{"compound": "B2CsO6Ta", "space_group": "Pmn2_1, no. 31", "system": "silicon at the boron position", "method": "r2SCAN with HSE06 band edges", "no. of unpaired e⁻ (charge +1)": 0.00, "no. of unpaired e⁻ (charge 0)": 1, "no. of unpaired e⁻ (charge -1)": 0.00}
{"compound": "monoclinic AlNbO4", "system": "oxygen self-interstitial", "method": "r2SCAN with HSE06 band edges", "remark": "further charges may be stable", "no. of unpaired e⁻ (charge +2)": 0.00, "no. of unpaired e⁻ (charge +1)": 1, "no. of unpaired e⁻ (charge 0)": 0.00, "no. of unpaired e⁻ (charge -2)": 0.00}
{"compound": "3R-AgInO2", "system": "indium on the silver site", "method": "r2SCAN with HSE06 band edges", "remark": "further charges may be stable", "no. of unpaired e⁻ (charge +2)": 0.00, "no. of unpaired e⁻ (charge +1)": 1, "no. of unpaired e⁻ (charge 0)": 0.00}
{"compound": "indium aluminum antimonide InAl4Sb5", "space_group": "Imm2, no. 44", "system": "tin at the indium position", "method": "r2SCAN+rVV10 with HSE06 band edges", "no. of unpaired e⁻ (charge +1)": 0.00, "no. of unpaired e⁻ (charge 0)": 1, "no. of unpaired e⁻ (charge -1)": 0.00}
{"compound": "O6Se2Ti", "space_group": "P2_1/c, no. 14", "system": "interstitial hydrogen atom", "method": "r2SCAN with HSE06 band edges", "no. of unpaired e⁻ (charge +1)": 0.00, "no. of unpaired e⁻ (charge 0)": 1, "no. of unpaired e⁻ (charge -1)": 0.00}
{"compound": "magnesium cadmium selenide Mg2CdSe3", "space_group": "Cc, no. 9", "system": "lithium at the cadmium position", "method": "r2SCAN+rVV10 with HSE06 band edges", "remark": "further charges may be stable", "no. of unpaired e⁻ (charge 0)": 1, "no. of unpaired e⁻ (charge -1)": 0.00}
{"compound": "bismuth magnesium oxide Bi2MgO4", "space_group": "C2/m, no. 12", "system": "oxygen self-interstitial", "method": "r2SCAN with HSE06 band edges", "no. of unpaired e⁻ (charge +4)": 0.00, "no. of unpaired e⁻ (charge +3)": 1, "no. of unpaired e⁻ (charge +2)": 0.00, "no. of unpaired e⁻ (charge 0)": 0.00, "no. of unpaired e⁻ (charge -1)": 1, "no. of unpaired e⁻ (charge -2)": 0.00}
{"compound": "beta-CSi", "system": "iron at the silicon position", "method": "r2SCAN with HSE06 band edges", "no. of unpaired e⁻ (charge +2)": 2, "no. of unpaired e⁻ (charge 0)": 0.00, "no. of unpaired e⁻ (charge -1)": 5}
{"compound": "CuPSe5Ti", "space_group": "P-1, no. 2", "system": "titanium vacancy, site 2i at 0.23 0.5 0.5", "method": "r2SCAN+rVV10 with HSE06 band edges", "remark": "further charges may be stable", "no. of unpaired e⁻ (charge +1)": 1, "no. of unpaired e⁻ (charge 0)": 0.00, "no. of unpaired e⁻ (charge -2)": 0.00, "no. of unpaired e⁻ (charge -3)": 1}
{"compound": "Mg3O6Te", "space_group": "R3, no. 146", "system": "magnesium on the tellurium site", "method": "r2SCAN with HSE06 band edges", "remark": "further charges may be stable", "no. of unpaired e⁻ (charge -2)": 2, "no. of unpaired e⁻ (charge -3)": 1, "no. of unpaired e⁻ (charge -4)": 0.00}
{"compound": "barium zirconium oxide BaZrO3", "space_group": "I4/mcm, no. 140", "system": "zirconium self-interstitial", "method": "r2SCAN with HSE06 band edges", "remark": "further charges may be stable", "no. of unpaired e⁻ (charge +4)": 0.00, "no. of unpaired e⁻ (charge +3)": 1, "no. of unpaired e⁻ (charge 0)": 2, "no. of unpaired e⁻ (charge -1)": 3, "no. of unpaired e⁻ (charge -2)": 0.00}
{"compound": "magnesium tantalum iridium antimonide MgTa2Ir3Sb3", "space_group": "Cc, no. 9", "system": "selenium at the antimony position, site 4a at 0.27 0.42 0.75", "method": "r2SCAN with HSE06 band edges", "no. of unpaired e⁻ (charge +1)": 0.00, "no. of unpaired e⁻ (charge 0)": 1}